tetragonal CuSb4Y2 (space group #115)
functional: r2SCAN+rVV10
λ at the reflectance dip: 480 nm
reflectance at the local minimum of the reflection spectrum: 42 %

ZnTe (space group F-43m), Al migration by the vacancy mechanism, zinc-blende, on Zn's site, paired with a vacancy of Zn, charge -1
functional: HSE06
energy barrier for three-dimensional migration: 1.51 eV
energy of the highest-lying transition state in which the impurity atom moves: 1.51 eV